First-principles data

1. C₂N₂NbZr₃ [No. 166]: r2SCAN, from the optical spectrum plasma frequency ω_p of the free electrons 6.21 eV
2. Ba₂NaO [No. 67], wavelength: 633, thickness: 10: r2SCAN+rVV10, from the optical spectrum plasma frequency ω_p of the free electrons 2.41 eV
3. Ba2TlSn4Bi [R-3m]: r2SCAN+rVV10, from the optical spectrum plasma frequency ω_p of the free electrons 3.85 eV
4. Na2Au2Sn [R-3m], wavelength: 633, thickness: 10: PBEsol, from the optical spectrum plasma frequency ω_p of the free electrons 6.12 eV